Simulation summary

[HSE06] rubidium gold telluride RbAuTe₂ (No. 127): calculated smallest direct gap = 1.70 eV, calculated SOC-corrected band gap = 1.03 eV
[r²SCAN] intermetallic NiCu₇Zn₄ (No. 2), Fe_Cu (next to 7 Cu, 2 Ni and 3 Zn), 1 out of 14: unit cell dimension a = 4.477 Å, b-axis lattice constant = 5.114 Å, c lattice constant = 6.790 Å, avg. dopant–NN distance (12 neighbors) = 2.564 Å, per-atom volume change ΔV/V0 = 0.431 %
[HSE06+SOC] LaO₆PtSb (No. 149), hole transport (remark: The holes are so heavy that they may hop rather than move in bands, which the calculation assumes): peak τ-scaled power factor σS²/τ at 300 K = 14 ×10¹⁰ W/(m K² s), peak τ-scaled power factor σS²/τ at 600 K = 16 ×10¹⁰ W/(m K² s), peak τ-scaled power factor σS²/τ at 900 K = 15 ×10¹⁰ W/(m K² s)
[HSE06] 2H-tin disulfide, Fe_Sn (remark: further charges may be stable): zero-phonon line for hole capture in charge state -1 = 1.37 eV, structural relaxation energy after a defect of charge -1 captures a hole = 0.24 eV, emission peak energy for radiative hole capture in charge state -1 = 1.13 eV, FWHM at 300 K of the luminescence from hole capture by a centre of charge -1 = 0.26 eV